Computed values

Task: estimate the r2SCAN+rVV10 result for SnLa₄P₂ in Cmcm.
Answer: G 27.6 GPa, elastic modulus 71.8 GPa, negative ratio of transverse to axial strain 0.30, density 5.56 g/cm^3, bulk modulus B 59.4 GPa and universal anisotropic index 0.68